{"compound": "rocksalt CaSe", "method": "GGA-PBEsol", "K0 [GPa]": 52, "measured": "bulk modulus 51 GPa"}